First-principles data

Compound & Space group & Case & Theory & Lowest zone-center optical phonon frequency (negative if imaginary) [1/cm] \\
\hline
Cu$_{3}$O & P6$_{3}$22, hexagonal & lattice fixed to that of Cu$_{3}$N & MACE-MPA-0 (machine-learned potential) & 76.51 \\
Bi$_{2}$Sb$_{4}$O$_{8}$Se & P$\bar{1}$, triclinic & lattice fixed to that of Bi$_{2}$Sb$_{4}$O$_{8}$S & MACE-MPA-0 (machine-learned potential) & -31.71 \\